| Compound | Symmetry | Method | Result |
|---|---|---|---|
| CaCdC₄N₄S₄ | C2 | GGA-PBEsol | cell volume (28 atoms) 533.6 Å³; volume per atom 19.06 Å³ |
| Sc₈MnFeAl₆ | I4/mmm | PET-OMat-S (machine-learned potential) | volume of the conventional unit cell (Z = 2) 588.8 Å³; volume per atom 18.40 Å³ |
| Mn5FeO12 | C2/m | r2SCAN+U+rVV10 | cell volume 374.0 Å³; number of formula units Z 2; volume per atom 10.39 Å³ |
| ZnVAlO₄ | Imma | CHGNet 0.3.0 (machine-learned potential) | cell volume V 294.1 Å³; number of atoms in the cell 28; volume per atom 10.50 Å³ |
| Ru₂Zn₂P | P4/mbm | r²SCAN | unit-cell volume (Z = 2) 144.0 Å³ |
| SrPb₂SnO | P4/mmm | GGA-PBEsol | unit-cell volume (Z = 1) 124.9 Å³ |
| phase II caesium nitrate | - | MACE-MPA-0 (a learned potential that was trained on PBE), at its own relaxed structure and not DFT's | unit cell volume 875.2 Å³; number of atoms in the cell 45; volume per atom 19.45 Å³ |
| RbYSc₂Se₅ | P2₁/m | r2SCAN+rVV10 | unit cell volume 489.8 Å³; number of atoms in the cell 18 |
| GdCo | P6₃/mmc | r²SCAN | cell volume 85.52 Å³; number of atoms in the cell 4 |
| Al₄N₃As | Pmm2 | PBEsol+D3(BJ) | volume of the conventional unit cell 98.48 Å³; number of atoms in the cell 8 |
| LiNiB | P6₂22 | GGA-PBE | cell volume (18 atoms) 178.4 Å³ |
| Lu₂GeTe | R3̄m | r2SCAN+rVV10 | volume of the unit cell (hexagonal axes, 12 atoms) 306.2 Å³; volume per atom 25.52 Å³ |